Calculations on cubic CoGaNiTi in F$\bar{4}$3m, No. 216 with r²SCAN yield a Bader partial charge averaged over Ti sites of 1.37 e, a Bader partial charge averaged over Co sites of -0.56 e, a Bader partial charge averaged over Ni sites of -0.75 e and a Bader partial charge averaged over Ga sites of -0.07 e.
Calculations on Ta4V2Au3C3 in C2/c with r²SCAN yield a Bader partial charge averaged over Ta sites of 1.62 e, a Bader partial charge averaged over V sites of 1.32 e, a Bader partial charge averaged over Au sites of -1.04 e and a Bader partial charge averaged over C sites of -2.00 e.
Calculations on trigonal HfNi$_{2}$P$_{2}$ in P$\bar{3}$m1, No. 164 with r²SCAN yield a Bader partial charge averaged over Hf sites of 1.81 e, a Bader partial charge averaged over Ni sites of 0.11 e and a Bader partial charge averaged over P sites of -1.02 e.
With r2SCAN+U, we obtain for rhombohedral Cl$_{8}$NpRbZn$_{2}$ in R$\bar{3}$, No. 148 a Bader partial charge averaged over Rb sites of 0.91 e, a Bader partial charge averaged over Zn sites of 1.18 e, a Bader partial charge averaged over Np sites of 2.15 e and a Bader partial charge averaged over Cl sites of -0.68 e.
With r²SCAN, we obtain for monoclinic Au$_{4}$CuPd$_{3}$ in C2/m, No. 12 a Bader partial charge averaged over Pd sites of 0.04 e, a Bader partial charge averaged over Cu sites of 0.41 e and a Bader partial charge averaged over Au sites of -0.13 e.
Calculations on orthorhombic CuIr$_{5}$Sc$_{6}$ in Cmmm, No. 65 with r²SCAN yield a Bader partial charge averaged over Sc sites of 1.61 e, a Bader partial charge averaged over Ir sites of -1.78 e and a Bader partial charge averaged over Cu sites of -0.80 e.
With r²SCAN, we obtain for hexagonal LiLuSn in P6$_{3}$mc, No. 186 a Bader partial charge averaged over Li sites of 0.84 e, a Bader partial charge averaged over Lu sites of 1.48 e and a Bader partial charge averaged over Sn sites of -2.31 e.
Calculations on orthorhombic F$_{4}$PdRa in Cmc2$_{1}$, No. 36 with r²SCAN yield a Bader partial charge averaged over Ra sites of 1.78 e, a Bader partial charge averaged over Pd sites of 1.27 e and a Bader partial charge averaged over F sites of -0.76 e.
With r2SCAN+U+rVV10, we obtain for monoclinic Br$_{3}$CrCs in C2/c, No. 15 a Bader partial charge averaged over Cs sites of 0.86 e, a Bader partial charge averaged over Cr sites of 1.26 e and a Bader partial charge averaged over Br sites of -0.71 e.
Calculations on monoclinic B$_{2}$Na$_{2}$S$_{7}$ in C2/c, No. 15 with r²SCAN yield a Bader partial charge averaged over Na sites of 0.89 e, a Bader partial charge averaged over B sites of 1.66 e and a Bader partial charge averaged over S sites of -0.73 e.
Calculations on tetragonal NpO$_{6}$PtRb$_{2}$ in I4/mmm, No. 139 with r²SCAN yield a Bader partial charge averaged over Rb sites of 0.88 e, a Bader partial charge averaged over Pt sites of 1.31 e, a Bader partial charge averaged over Np sites of 2.87 e and a Bader partial charge averaged over O sites of -0.99 e.
With r²SCAN, we obtain for tetragonal NaO$_{4}$VZn in I$\bar{4}$, No. 82 a Bader partial charge averaged over Na sites of 0.90 e, a Bader partial charge averaged over Zn sites of 1.38 e, a Bader partial charge averaged over V sites of 2.25 e and a Bader partial charge averaged over O sites of -1.13 e.
With r²SCAN, we obtain for Sc2Co2Si in C2/c a Bader partial charge averaged over Sc sites of 1.51 e, a Bader partial charge averaged over Co sites of -1.14 e and a Bader partial charge averaged over Si sites of -0.74 e.
Calculations on NbAuZn2 in P4/mmm with r²SCAN yield a Bader partial charge averaged over Nb sites of 0.58 e, a Bader partial charge averaged over Au sites of -0.57 e and a Bader partial charge averaged over Zn sites of -0.01 e.
With r²SCAN, we obtain for NASICON-type AgO$_{12}$P$_{3}$Ti$_{2}$ a Bader partial charge averaged over Ag sites of 0.78 e, a Bader partial charge averaged over Ti sites of 2.48 e, a Bader partial charge averaged over P sites of 3.91 e and a Bader partial charge averaged over O sites of -1.46 e.
Calculations on orthorhombic Ca$_{5}$Ga$_{6}$O$_{14}$ in Cmc2$_{1}$, No. 36 with r²SCAN yield a Bader partial charge averaged over Ca sites of 1.61 e, a Bader partial charge averaged over Ga sites of 1.89 e and a Bader partial charge averaged over O sites of -1.39 e.
Calculations on rhombohedral GaNb$_{3}$O$_{24}$P$_{6}$ in R3, No. 146 with r²SCAN yield a Bader partial charge averaged over Ga sites of 2.20 e, a Bader partial charge averaged over Nb sites of 3.04 e, a Bader partial charge averaged over P sites of 3.92 e and a Bader partial charge averaged over O sites of -1.45 e.
With r²SCAN, we obtain for monoclinic Au$_{4}$Ba$_{7}$P in Cm, No. 8 a Bader partial charge averaged over Ba sites of 1.15 e, a Bader partial charge averaged over Au sites of -1.54 e and a Bader partial charge averaged over P sites of -1.91 e.
With r²SCAN, we obtain for tetragonal Nb$_{4}$TaV in P4/mmm, No. 123 a Bader partial charge averaged over Ta sites of -0.10 e, a Bader partial charge averaged over Nb sites of -0.01 e and a Bader partial charge averaged over V sites of 0.14 e.
With r²SCAN, we obtain for cubic Tm in Fm$\bar{3}$m, No. 225 a Bader partial charge averaged over Tm sites of 0.05 e.
With r²SCAN, we obtain for orthorhombic AuS$_{5}$Sr$_{2}$U in Cmc2$_{1}$, No. 36 a Bader partial charge averaged over Sr sites of 1.56 e, a Bader partial charge averaged over Au sites of 0.10 e, a Bader partial charge averaged over U sites of 2.13 e and a Bader partial charge averaged over S sites of -1.07 e.
With r2SCAN+rVV10, we obtain for ScZrTe4 in P2/m a Bader partial charge averaged over Sc sites of 1.63 e, a Bader partial charge averaged over Zr sites of 1.75 e and a Bader partial charge averaged over Te sites of -0.85 e.
With r²SCAN, we obtain for tetragonal As$_{2}$CaNi$_{2}$ in P4/nmm, No. 129 a Bader partial charge averaged over Ca sites of 1.41 e, a Bader partial charge averaged over Ni sites of -0.11 e and a Bader partial charge averaged over As sites of -0.59 e.
Calculations on cubic InOPr$_{3}$ in Pm$\bar{3}$m, No. 221 with r²SCAN yield a Bader partial charge averaged over Pr sites of 1.11 e, a Bader partial charge averaged over In sites of -1.82 e and a Bader partial charge averaged over O sites of -1.52 e.